{"formula": "SrMg7Zn5", "sg": "No. 44", "xc": "r2SCAN meta-GGA", "mean atoms-in-molecules (AIM) basin volume for Sr [Å³]": 20.6, "mean atoms-in-molecules (AIM) basin volume for Mg [Å³]": 9.8, "mean atoms-in-molecules (AIM) basin volume for Zn [Å³]": 32.2}
{"formula": "Ba2VN3", "sg": "No. 64", "case": "Si_V", "xc": "r²SCAN with HSE06 band edges", "remark": "further charges may be stable", "N_unpaired (q = 0)": 1, "N_unpaired (q = -1)": 0.00}
{"formula": "Hf3Fe2Si3", "sg": "No. 63", "xc": "r2SCAN meta-GGA", "net magnetic moment μ [μB/atom]": 0.0}
{"formula": "Ba7Hf(BO3)6", "sg": "No. 148", "xc": "r2SCAN meta-GGA", "bulk modulus [GPa]": 60}
{"formula": "AuAsOS", "sg": "P21", "case": "S on As's site, site 2a at 0.03 0.75 0.59", "xc": "r²SCAN with HSE06 band edges", "N_unpaired (q = +1)": 0.00, "N_unpaired (q = 0)": 1, "N_unpaired (q = -1)": 0.00}
{"formula": "Sc4Pd2ZnAl", "sg": "R-3m", "xc": "r2SCAN meta-GGA", "reflectivity at 450 nm [%]": 38, "reflectivity at 550 nm [%]": 35, "reflectivity at 633 nm [%]": 39, "reflectivity at 650 nm [%]": 40}
{"formula": "Li2NbVOs2Ge2", "sg": "P-4m2", "xc": "r²SCAN shifted to the HSE06 gap", "calculated absorption edge offset above Eg [eV]": 0.81, "photon energy hν at the 10 per micron onset of direct absorption [eV]": 1.58, "coefficient of direct absorption for 589 nm light [per μm]": 72, "ideal solar cell efficiency for a 0.5 μm thick absorber with direct absorption only [%]": 10.7}
{"formula": "RuOI2", "sg": "No. 71", "xc": "r²SCAN+rVV10", "magnitude of e²qQ/h at the O site [MHz]": 2.19, "max. NQR freq. (O) [MHz]": 0.658, "Vzz(I) [×10²¹ V/m²]": -66.9, "EFG asymmetry parameter η at the I site": 0.17, "magnitude of e²qQ/h at the I site [MHz]": 1113, "max. NQR freq. (I) [MHz]": 332}
{"formula": "CsSmTiS4", "sg": "No. 11", "xc": "r²SCAN+rVV10", "remark": "4f levels left out", "energy above hull (E_hull) [meV atom⁻¹]": 21, "ρ [g/cm^3]": 3.83}
{"formula": "Ba0.375Sr0.625Cu2O2", "sg": "No. 141", "case": "random-alloy phase", "xc": "HSE06 hybrid DFT", "calculated band gap including spin-orbit coupling [eV]": 2.89}
{"formula": "Ti3Si (310)", "sg": "No. 86", "xc": "DFT (PBEsol)", "specific surface energy [J m-2]": 2.3}
{"formula": "Sr2MgIn4Al3", "sg": "No. 115", "xc": "r2SCAN meta-GGA", "ε1 at 633 nm": 2.7, "optical dielectric constant (imaginary part, 633 nm)": 34}
{"formula": "Ba4VN4", "sg": "No. 2", "case": "neutral v_N", "xc": "r2SCAN meta-GGA", "change in net magnetic moment per vacancy [Bohr magnetons]": 1}
{"formula": "Sr2PtIrO6", "sg": "No. 12", "xc": "r2SCAN meta-GGA", "bulk modulus [GPa]": 132}
{"formula": "CuRuO4", "sg": "No. 30", "xc": "r2SCAN meta-GGA", "bulk modulus (K) [GPa]": 193}
{"formula": "LaPtCuSn2", "sg": "I-4m2", "xc": "r2SCAN meta-GGA", "La 5d PDOS at EF (states/eV/La atom)": 0.62, "La 4f PDOS at EF (states/eV/La atom)": 0.094, "Pt 5d PDOS at EF (states/eV/Pt atom)": 0.24, "Cu 3d PDOS at EF (states/eV/Cu atom)": 0.11, "Sn 5s PDOS at EF (states/eV/Sn atom)": 0.045, "Sn 5p PDOS at EF (states/eV/Sn atom)": 0.29}
{"formula": "Mg2ZrPd2", "sg": "No. 65", "xc": "r2SCAN meta-GGA", "colour parameter L*": 79, "CIELAB a*": 2, "CIELAB b*": 4, "metric chroma C*ab": 5}
{"formula": "Sr2SiGeO6", "sg": "P4/mmm", "case": "1 + 1 superlattice", "xc": "r2SCAN meta-GGA", "ΔHf [eV/atom]": -2.8}
{"formula": "Al8As3Sb5", "sg": "No. 160", "case": "pressurized to 8 GPa", "xc": "DFT (PBEsol)", "remark": "doubtful: the gap is so narrow that the bands may be inverted", "electron effective mass [m0]": 0.34}
{"formula": "HfZrSbAs", "sg": "No. 156", "xc": "PET-OMat-S (machine-learned potential)", "ΔHf [eV/atom]": -0.9}
{"formula": "EuB2O4Cl", "sg": "No. 2", "xc": "r2SCAN meta-GGA", "electron effective mass [m0]": 35.00}
{"formula": "MnIrZn2", "sg": "Fm-3m", "xc": "r2SCAN meta-GGA", "bare intraband plasma frequency ħω_p [eV]": 4.79, "position of the lowest plasmon resonance [eV]": 14.59, "opaque-surface solar absorptance α_sol [%]": 40, "light transmittance τv of a 10 nm layer [%]": 21, "interband ε2 averaged over 800–2500 nm": 29}
{"formula": "Cs2PdPo2", "sg": "Immm", "xc": "r²SCAN+rVV10 shifted to the HSE06 gap", "long-wavelength limit of the optical refractive index n∞": 2.80, "electronic dielectric constant": 7.83, "n(589 nm)": 3.58, "birefringence in the long-wavelength limit": 1.042, "birefringence at a wavelength of 589 nm": 2.380, "photon energy hν at the 1 per micron onset of direct absorption [eV]": 1.75}
{"formula": "InSe3", "sg": "No. 1", "xc": "r2SCAN meta-GGA", "hole polaron coupling constant α": 1.4, "Fröhlich coupling constant αe": 0.78}
{"formula": "Cu3NbTe3S", "sg": "R3m", "xc": "r²SCAN+rVV10 and r²SCAN", "effective longitudinal optical phonon frequency [meV]": 25}
{"formula": "Cl interstitial at the C54-TiSi2(111)/Si(001) interface", "case": "sheet concentration of 1.12×10¹⁴ atoms/cm²", "xc": "HSE06 hybrid DFT", "remark": "another sort of site lies lower; a lone dopant may differ; an idealized interface; the same calculation in r2SCAN failed its lab check", "Schottky barrier height for electrons, φBn [eV]": 0.55, "Schottky barrier height to p-type material, φBp [eV]": 0.60}
{"formula": "TiV5O8", "sg": "Cm", "xc": "r²SCAN+U", "volume per atom [Å³ per atom]": 11}
{"formula": "cubic ZnTe (110)/B1 MgO (100)", "xc": "r²SCAN+rVV10", "work of interfacial separation [J m-2]": 0.249, "d_min (film–substrate) [Å]": 3.27, "interface dipole potential step ΔV [eV]": 0.234}
{"formula": "Fr2AsBr5", "sg": "No. 107", "xc": "HSE06 hybrid DFT", "calculated VBM–CBM gap [eV]": 3.4}
{"formula": "HoScPd", "sg": "No. 62", "xc": "r2SCAN meta-GGA", "ΔHf [eV/atom]": -0.7}
{"formula": "Y3Ga3Ge2", "sg": "No. 63", "xc": "r2SCAN meta-GGA", "mean atoms-in-molecules (AIM) basin volume for Y [Å³]": 17.1, "mean atoms-in-molecules (AIM) basin volume for Ga [Å³]": 23.0, "mean atoms-in-molecules (AIM) basin volume for Ge [Å³]": 25.9}
{"formula": "Pd7Ge2Si2", "sg": "No. 156", "xc": "r2SCAN meta-GGA", "ΔHf [eV/atom]": -0.4}